| crystal | space group | system | method | remark | result |
|---|---|---|---|---|---|
| pseudolyonsite (copper(II) orthovanadate) | - | - | DFT (r2SCAN) | - | mean Cu on-site force constant 208 N/m; mean V on-site force constant 712 N/m; mean O on-site force constant 237 N/m |
| Zr₃In in contact with InGaP₂(001) | - | - | DFT (r2SCAN) | - | γ_int -0.81 J m-2 |
| LaPdMnGe2 | I-4m2 | +2% biaxial strain in the (110) plane, other dimensions held | DFT-PBEsol | - | lowest Γ-point phonon frequency excluding acoustic modes (imaginary reported as negative) 66.73 1/cm |
| Sc₃SiN | P4/mbm | - | DFT (r2SCAN) | - | R at λ = 450 nm 38 %; R at λ = 550 nm 38 %; R at λ = 633 nm 38 %; R at λ = 650 nm 39 % |
| titanite-type CaAlTaO₅ | - | electrons as charge carriers | r²SCAN + spin-orbit coupling | - | largest ratio of power factor to scattering time at 300 K 18 ×10¹⁰ W/(m K² s); largest ratio of power factor to scattering time at 600 K 39 ×10¹⁰ W/(m K² s); largest ratio of power factor to scattering time at 900 K 56 ×10¹⁰ W/(m K² s) |
| Pd5Au4 | C2/m | - | DFT (r2SCAN) | - | density of states at the Fermi level with spin-orbit coupling 0.74 per eV per atom |
| calcium copper arsenide (Ca₂Cu₂As₃) | Cmcm | - | DFT (r2SCAN) | - | formation energy from the elements -0.71 eV per atom |
| Ir-Zn-Ga compound Ir₄Zn₃Ga | I4/mmm | - | DFT (r2SCAN) | - | formation energy from the elements -0.30 eV per atom |
| Na3NiCo3O8 | R-3m | - | r²SCAN+U | - | energy above the ground-state hull 0.0 meV atom⁻¹; ρ_calc 4.87 g/cm³ |
| Cu4ZnSi2S7 | Cc | (010) surface, slab: large | the study of adsorption in HSE06 (starting from r²SCAN's structures) | at this coverage | E_ad of H using HSE06 -0.15 eV |
| cubic PbSe(100) covered by tetragonal CdGeAs₂(101) | - | - | r²SCAN+rVV10 | - | work of separation per unit area 0.342 J m-2; minimum atom–atom distance between film and substrate 2.76 angstrom; interface dipole barrier 0.172 eV |
| MAX-phase Mo₂GaC | - | - | DFT-PBEsol | - | net magnetic moment μ 0.00 μ_B/atom |